* perovskite praseodymium orthogallate, at 600 K: DFT-r2SCAN phonon frequency below which 50% of the heat is carried 64 cm^-1, phonon frequency below which 90% of the heat is carried 346 cm^-1
* Na$_3$LiMn$_2$O$_6$ [C2/m, No. 12]: r2SCAN+U saturation magnetization 0.60 T
* KMn(SO4)2 [C2/m]: r2SCAN+U hole effective mass along a 3.2 m₀, b-axis hole mass m$_h$,b 8.2 m₀
* FePt$_2$Ni [C2/m, No. 12]: DFT-HSE06 electronic density of states near the Fermi level (within about 0.4 eV) 0.305 states/eV per atom, DOS spin polarization near E$_F$ -42.80 %, largest on-site spin moment 3.747 Bohr magnetons
* Fe$_{13}$Si$_3$ [Amm2, No. 38]: DFT-r2SCAN formation energy from the elements -0.12 eV per atom
* LiMgAs [F-43m]: PET-OMat-S (machine-learned potential) formation energy from the elements -0.75 eV per atom
* CuAl$_2$O$_4$ (copper(II) aluminate) [Imma, No. 74]: r2SCAN+U magnetic moment per atom 0.00 μB per atom
* SrPt4Bi [F-43m]: DFT-r2SCAN σ$_{abs}$/V for a small spherical nanoparticle in water at λ = 400–700 nm 15 μm²/μm³, σ$_{abs}$/V for a small spherical nanoparticle in water at λ = 700–1350 nm 4.3 μm²/μm³
* CoSbS$_3$ [Pnma, No. 62], H$_{\mathrm{i}}$: r2SCAN with HSE06 band edges unpaired-electron count n$_{unp}$ at a net charge of +1 0.00, unpaired-electron count n$_{unp}$ at a net charge of 0 1
* Co$_2$Ni$_9$Pd [P4/mmm, No. 123]: DFT-r2SCAN number of electrons in occupied 3d states per Co atom 7.7, barycentre of the filled part of the Co 3d band referenced to the Fermi energy -3.21 eV, number of electrons in occupied 3d states per Ni atom 8.8, barycentre of the filled part of the Ni 3d band referenced to the Fermi energy -2.39 eV, number of electrons in occupied 4d states per Pd atom 9.3, barycentre of the filled part of the Pd 4d band referenced to the Fermi energy -3.71 eV
* HfNb$_2$In [Imm2, No. 44]: DFT-r2SCAN reflectivity at 450 nm 51 %, reflectivity at 550 nm 50 %, reflectivity at 633 nm 58 %, reflectivity at 650 nm 60 %
* HfZr$_2$S$_4$Se$_2$ [P$\bar{3}$m1, No. 164]: PET-OMat-S+D3(BJ) (machine-learned potential) C$_{44}$ 14.64 GPa, isotropic Poisson ratio (VRH) 0.223
* NaEuB$_{12}$ [Fm$\bar{3}$m, No. 225]: DFT-r2SCAN orbital-resolved DOS at E$_F$ for Eu 5d (eV⁻¹ per Eu atom) 0.020, orbital-resolved DOS at E$_F$ for Eu 4f (eV⁻¹ per Eu atom) 0.95, orbital-resolved DOS at E$_F$ for B 2p (eV⁻¹ per B atom) 0.063
* DyMg$_2$Cu$_9$ [P6$_3$/mmc, No. 194]: DFT-r2SCAN spectral width of the indefinite-permittivity range 0.00 eV, mean ε2 over 800–2500 nm (interband only, no Drude term) 53
* glassy Ge$_{0.13}$Se$_{0.57}$S$_{0.3}$: r2SCAN+rVV10 (remark: a learned potential made the glass) harmonic heat capacity at 500 K 0.378 J g⁻¹ K⁻¹, harmonic heat capacity at 600 K 0.381 J g⁻¹ K⁻¹
* CaMg(AsO$_4$)F [C2/c, No. 15], N$_{\mathrm{O}}$, site 8f at 0.11 0.22 0.62: r2SCAN with HSE06 band edges ZPL energy for electron capture by the 0 charge state 3.41 eV, E$_{rel}$ (e⁻ capture at q = 0) 1.73 eV, ⟨ħω⟩ (e⁻ capture, initial q = 0) 55 meV, Huang–Rhys factor (lower bound) for electron capture in the 0 charge state 31.4, classical electron capture barrier for charge state 0 0.41 eV, emission peak energy for radiative electron capture in charge state 0 1.68 eV
* 2H-tungsten(IV) sulfide [P6$_3$/mmc, No. 194], V$_{\mathrm{S}}$–V$_{\mathrm{S}}$ center: DFT-HSE06 ε(0/-) − E$_v$ 0.99 eV, E$_c$ − ε(0/-) 0.52 eV
* Sr$_3$Pd$_8$Zn [R3m, No. 160]: DFT-r2SCAN average partial charge on strontium by Bader partitioning 1.35 e, average partial charge on palladium by Bader partitioning -0.53 e, average partial charge on zinc by Bader partitioning 0.21 e
* quartz (silicon(IV) oxide) [P3$_2$21, No. 154], Al$_{\mathrm{Si}}$: r2SCAN with HSE06 band edges (remark: further charges may be stable) luminescence band width at 300 K for capture of an electron by the defect with charge 0 0.87 eV
* BaSrLuH7 [C2/c, monoclinic]: DFT-r2SCAN mass density 4.71 g/cc, energy relative to competing phases 87 meV/atom, atomisation energy per atom 3.02 eV per atom
* LaCr$_4$N$_4$ [I4/m, No. 87]: DFT-r2SCAN elastic tensor component C$_{11}$ 380 GPa, elastic tensor component C$_{12}$ 68.8 GPa, elastic tensor component C$_{13}$ 100 GPa, elastic tensor component C$_{33}$ 350 GPa, elastic tensor component C$_{44}$ 128 GPa, elastic tensor component C$_{66}$ 115 GPa
* TaNb3As4 [Cm]: DFT-r2SCAN mass density 8.987 g/cc, mean nearest-neighbor separation 2.620 angstrom, cell length a 12.26 angstrom, b 3.450 angstrom, c 6.912 angstrom, conventional-cell β 106.4 degrees
* CaFe$_3$Al$_9$ [C2/m, No. 12]: r2SCAN+SOC spin part of the magnetisation 0.30 T
* CdHgSeTe [R3m], +2% biaxial strain in the (0001) plane: DFT-PBEsol energy difference ΔE with respect to the unstrained lattice 5.908 meV/atom, average in-plane normal stress (+ tensile, − compressive) 1.478 GPa